SrCa₄CdSe₆ (C2/m), -2.4% biaxial strain in the (010) plane; r2SCAN meta-GGA (remark: without LO-TO splitting); highest Γ-point phonon frequency: 242 cm⁻¹
rutile TiO2 (P42/mnm); rev-vdW-DF2; calculated bandgap: 1.83 eV [measured: band gap 3.0 eV (rutile)]
C₄H₁₀N₄O₂ (P2₁/c); HSE06+BSE; binding energy of the lowest zero-momentum exciton: 1.427 eV; first bright exciton energy EX: 4.723 eV; index of refraction at 589 nm (excitons included): 1.763
NiTeSe₂ (R3̄m); r2SCAN meta-GGA; reflectivity (450 nm): 50 %; reflectivity (550 nm): 58 %; reflectivity (633 nm): 59 %; reflectivity (650 nm): 59 %
Nb₃Si₂ (P4/mbm), (1 0 1) facet, 10.8 Å film; mBEEF; work function Φ: 3.88 eV
TlScTe₂ (R3̄m); HSE06 hybrid DFT; calculated direct band gap: 1.10 eV; calculated energy gap including spin-orbit interaction: 0.38 eV
VSCl (Cc); r²SCAN+rVV10; ρ: 3.29 g/cm^3; formation energy with respect to competing phases: 1 meV/atom; cohesive energy Ec: 4.56 eV atom⁻¹
tetragonal Ba₂Nb₅O₉ (001) on top of zinc-blende BeTe (100), fit 2; r²SCAN+rVV10 (remark: this method failed a lab check: work of separation); work of separation: 1.52 J/m2
MoCo₅ (P6̄2m); r2SCAN meta-GGA; Mo magnetic moment: -0.44 μ_B
BaPdSe₂ (Cmcm); r²SCAN+rVV10; elastic stiffness C11: 75.8 GPa; elastic stiffness C12: 30.5 GPa; elastic stiffness C13: 24.3 GPa; elastic stiffness C22: 78.8 GPa; elastic stiffness C23: 24.0 GPa; elastic stiffness C33: 71.7 GPa
HgCdPCl (Pna2₁); r²SCAN+rVV10; net magnetization: 0.00 μB/atom
Ba₂RhPt₃Ge₄ (P4̄m2); r2SCAN meta-GGA; electron occupation of the 5p subshell per barium atom: 6.0; Ba 5p-band center vs. EF (occupied states): -13.16 eV; electron occupation of the 4d subshell per rhodium atom: 8.5; Rh 4d-band center vs. EF (occupied states): -2.47 eV; electron occupation of the 5d subshell per platinum atom: 9.0; Pt 5d-band center vs. EF (occupied states): -3.59 eV
Fe₃Al₂B₂ (P2/m); r2SCAN meta-GGA; average Bader charge of Fe: -0.63 e; average Bader charge of Al: 1.77 e; average Bader charge of B: -0.82 e
Ag₃CrO₆ (Cmc2₁); HSE06 hybrid DFT; calculated bandgap: 0.00 eV
ordered Mg₀.₅Zn₀.₅Ga₂ (P1̄); r2SCAN meta-GGA; electron occupation of the 3d subshell per zinc atom: 9.9; Zn 3d-band center vs. EF (occupied states): -7.92 eV; electron occupation of the 4s subshell per gallium atom: 1.2; Ga 4s-band center vs. EF (occupied states): -6.39 eV; electron occupation of the 4p subshell per gallium atom: 2.4; Ga 4p-band center vs. EF (occupied states): -3.70 eV
CdSn₅O₆, sheet; r2SCAN meta-GGA; calculated direct band gap: 1.764 eV